Calculated properties

Calculations on Cs2O2 [Immm] with r²SCAN yield a conventional cell volume (Z = 2) of 210.4 Å³ and a volume per atom of 26.30 Å³.

Calculations on Ru₄Nb₃C₆ [R3̄m] with PET-OMAD-S (machine-learned potential) yield a conventional cell volume (hexagonal axes) of 439.6 Å³ and a number of atoms in the cell of 39.

Calculations on Pt₂CuIn [Fm3̄m] with r²SCAN yield a conventional cell volume of 248.2 Å³, a number of formula units Z of 4 and a volume per atom of 15.51 Å³.

Calculations on Ni4GaSb12 [Im-3] with r²SCAN yield a conventional cell volume of 784.4 Å³ and a number of atoms in the cell of 34.

Calculations on Mg₂Y [I4/mmm] with DFT-LDA yield a conventional cell volume of 146.0 Å³, a number of formula units Z of 2 and a volume per atom of 24.34 Å³.

Calculations on ordered In₀.₅Ga₀.₅Bi [P4/mmm] with PW91 yield a conventional cell volume (4 atoms) of 112.6 Å³.

Calculations on La₃YSc₄O₁₂ [Pm] with r²SCAN yield a conventional cell volume of 261.4 Å³, a number of formula units Z of 1 and a volume per atom of 13.07 Å³.

With r²SCAN, we obtain for Cu₄Zn₃Al [Im3̄m] a conventional cell volume of 200.3 Å³ and a number of formula units Z of 2.

Calculations on Li₂Ni₃NbO₈ [P6₃mc] with PBE+U yield a conventional cell volume (28 atoms) of 287.3 Å³ and a volume per atom of 10.26 Å³.

With HSE, we obtain for Al2GeS [Pna21] a conventional cell volume (16 atoms) of 351.4 Å³.

Calculations on KBF4 [I-42m] with r²SCAN yield a conventional cell volume of 184.0 Å³ and a number of atoms in the cell of 12.

With GGA-PBEsol, we obtain for WBeB [I4₁md] a conventional cell volume (Z = 4) of 109.9 Å³ and a volume per atom of 9.160 Å³.

Calculations on Ca₃PuHf₂N₆ [C2/m] with r²SCAN yield a conventional cell volume (Z = 2) of 328.1 Å³ and a volume per atom of 13.67 Å³.

Calculations on ScTi₃Sb₄ [R3̄m] with r2SCAN+rVV10 yield a conventional cell volume (hexagonal axes) of 539.8 Å³ and a number of formula units Z of 3.

Calculations on ε-Fe₃N with DFT-LDA yield a conventional cell volume of 74.06 Å³ and a number of atoms in the cell of 8.

With r²SCAN, we obtain for CeMn₂Si₂ [I4/mmm] a conventional cell volume (10 atoms) of 178.1 Å³.

With GGA-PBEsol, we obtain for BaLuTe₂F [P4/mmm] a conventional cell volume (Z = 1) of 148.1 Å³.

With DFT-LDA, we obtain for AlIn₂Ga₂P₅ [I4̄m2] a conventional cell volume of 435.3 Å³ and a number of atoms in the cell of 20.

With PET-OMAD-S (machine-learned potential), we obtain for Pb2SiGe2 [Cm] a conventional cell volume of 570.3 Å³ and a number of atoms in the cell of 20.

Calculations on CrBi₃Se₆S₂ [C2/m] with r2SCAN+rVV10 yield a conventional cell volume of 600.2 Å³ and a number of formula units Z of 2.

Calculations on MgZn₂S₃ [P6₃mc] with HSE yield a conventional cell volume of 248.6 Å³ and a number of formula units Z of 2.

With r²SCAN, we obtain for YFeAl₄ [P2₁/m] a conventional cell volume (Z = 2) of 208.4 Å³ and a volume per atom of 17.37 Å³.

With r²SCAN, we obtain for EuHfF₇ [P2₁] a conventional cell volume (Z = 2) of 286.9 Å³.

With WC, we obtain for CaRuZn₂ [P4/mmm] a conventional cell volume (Z = 1) of 67.49 Å³ and a volume per atom of 16.87 Å³.

Calculations on CsKRb₂Ag₄Te₄ [I4mm] with GGA-PBEsol yield a conventional cell volume of 757.5 Å³, a number of atoms in the cell of 24 and a volume per atom of 31.56 Å³.

With r²SCAN, we obtain for PbPoO3 [P21/c] a conventional cell volume (20 atoms) of 343.8 Å³.

Calculations on NiAg₃ [Pnnm] with GGA-PBE yield a conventional cell volume of 128.5 Å³, a number of formula units Z of 2 and a volume per atom of 16.06 Å³.

Calculations on In₄P₃N [P4̄3m] with GGA-PBEsol yield a conventional cell volume of 180.6 Å³, a number of formula units Z of 1 and a volume per atom of 22.58 Å³.

Calculations on Ga2Si2O7 [P21/c] with r²SCAN yield a conventional cell volume of 240.9 Å³ and a number of atoms in the cell of 22.

Calculations on ZrMo₂C [Cmmm] with SG4 yield a conventional cell volume (Z = 2) of 116.9 Å³.

With r²SCAN, we obtain for ZnMn₂S₄ [Fd3̄m] a conventional cell volume of 1038 Å³ and a number of atoms in the cell of 56.

Calculations on MgAsH [Ama2] with r²SCAN yield a conventional cell volume of 230.9 Å³, a number of atoms in the cell of 12 and a volume per atom of 19.24 Å³.